Within DFT (PBEsol), Cd2TeS (space group P-4m2) is found to have a volume of the unit cell of 117.0 Å³ and a number of formula units Z of 1. CuSi2O5 (space group #44) was studied in r2SCAN+rVV10, where its unit cell volume (Z = 4) equals 450.6 Å³.